Simulation summary

1. monoclinic FeIrGeAs in P21/m, monoclinic: r²SCAN net moment 0.00 μB/formula unit
2. monoclinic HfVO4 in P21, monoclinic: r²SCAN (remark: another spin order may be lower) net moment 1.00 μB/formula unit
3. rocksalt EuS: GGA-PBE net moment 6.97 μB/formula unit
4. triclinic Cu7InCr8O32 in P-1, triclinic: r2SCAN+U (remark: the magnetic order is undecided) net moment 4.00 μB/formula unit
5. Fe6In2SnSb in P-6m2: GAM (remark: another spin order may be lower) net moment 15.54 μB/formula unit
6. tetragonal MnZr3N5 in P4/m, tetragonal: r²SCAN net moment 0.00 μB/formula unit
7. GeMo2SnTe6 in R3: rev-vdW-DF2 (remark: another spin order may be lower) net moment 4.12 μB/formula unit
8. orthorhombic NaErTi2O6 in Pmn21, orthorhombic: r2SCANh (remark: 4f moments left out) net moment 0.00 μB/formula unit
9. tetragonal NaLiMnBi3 in P4/nmm, tetragonal: r2SCAN+rVV10 net moment 0.00 μB/formula unit
10. monoclinic IrSeI in C2/m, monoclinic: r2SCAN+D4 net moment 0.00 μB/formula unit
11. monoclinic Ni3Pd13Te2 in C2/m, monoclinic: r²SCAN (remark: the magnetic order is undecided) net moment 4.45 μB/formula unit
12. orthorhombic Mn2NiSn3 in Cmmm, orthorhombic: r²SCAN (remark: other calculations of this phase find no net moment) net moment 7.20 μB/formula unit
13. orthorhombic Sc5Sb4Se in Immm, orthorhombic: r2SCAN+rVV10 net moment 0.00 μB/formula unit
14. InAl7N8 in Cm: HSE net moment 0.00 μB/formula unit
15. cubic Rb2NaTlF6 in Fm-3m, cubic: r2SCAN+rVV10 net moment 0.00 μB/formula unit
16. GaAl2As3 in Cc: HSE net moment 0.00 μB/formula unit
17. cubic ZrRuCoGe in F-43m, cubic: GGA-PBEsol (remark: another spin order may be lower) net moment 1.00 μB/formula unit
18. trigonal Fe2N in P-3m1, trigonal: GGA-PBEsol (remark: other calculations of this phase find no net moment) net moment 3.30 μB/formula unit
19. SrCa3Al2Si6 in P-3m1: r²SCAN net moment 0.00 μB/formula unit
20. trigonal SrYPuO6 in P-31c, trigonal: r²SCAN net moment 1.00 μB/formula unit
21. monoclinic MnPS3 in C2/m, monoclinic: vdW-DF-cx (remark: in its own antiferromagnetic order) net moment 0.00 μB/formula unit
22. cubic VMn2As in Fm-3m, cubic: r²SCAN net moment 4.26 μB/formula unit
23. rhombohedral KPdCrF6 in R-3m, rhombohedral: r2SCAN+U net moment 0.00 μB/formula unit
24. hexagonal MgNb12PbSi4C6 in P-6, hexagonal: r²SCAN net moment 0.00 μB/formula unit